Computed values

* Np2AgK3Se6 (#12): r2SCAN+rVV10 mean Bader basin volume V_Bader of K 21.3 Å^3, mean Bader basin volume V_Bader of Ag 21.6 Å^3, mean Bader basin volume V_Bader of Np 20.4 Å^3, mean Bader basin volume V_Bader of Se 36.1 Å^3
* ZrScAs2 (#166): r²SCAN bulk modulus 108 GPa
* SrAgHF6 (#2): r2SCAN shifted to the HSE06 gap photon energy at which the direct absorption coefficient reaches 1 μm⁻¹ 4.05 eV, calculated excess of the optical onset over the energy gap 0.11 eV, photon energy at which the direct absorption coefficient reaches 10 μm⁻¹ 4.87 eV, optical absorption coefficient for vertical transitions at a wavelength of 589 nm 0.00 per μm, ideal solar cell efficiency η (thickness L = 0.5 μm, direct absorption) 0.0 %
* RbKAu2 (Amm2): r²SCAN atomic volume 34.3 Å^3/atom
* Hf3Ba2O8 (#12), Ba interstitial: HSE (remark: further charges may be stable) (2+/+) charge transition level above the VBM 4.93 eV, (2+/+) charge transition level below the CBM 0.77 eV
* TaVP2O10 (P4mm), at 4 GPa: GGA-PBEsol optical transition energy (median) 5.916 eV
* Ca2MgPt2 (C2/c): r²SCAN N(E_F) 0.36 per eV per atom
* AuNiAs4 (#14): HSE calculated E_g^SOC 0.00 eV
* Ta3CoS6 (#182): r²SCAN (remark: the magnetic order is undecided) max. atomic moment 2.08 μB, magnetization 0.00 T, absolute value of the spin polarization at E_F 0.00 %, min(E_non-FM) − E_FM -4 meV per magnetic atom
* Mo12VSi23 (#1): r²SCAN (remark: the magnetic order is undecided) max. atomic moment 1.23 μB, magnetization 0.03 T, absolute value of the spin polarization at E_F 66 %, min(E_non-FM) − E_FM 0.0 meV per magnetic atom
* AuLi7N2 (#65), neutral vacancy on the Au sublattice, supercell of 40 atoms: r²SCAN (remark: doubtful: the moment doesn't fit the electron count, so bands are partly filled on this k-mesh) total magnetization of the cell 0.852 μB, largest local magnetic moment (spin contribution) 0.020 μB
* RhV7 (#139): r²SCAN C11 295 GPa, C12 196 GPa, C13 151 GPa, C33 342 GPa, C44 52.1 GPa, C66 113 GPa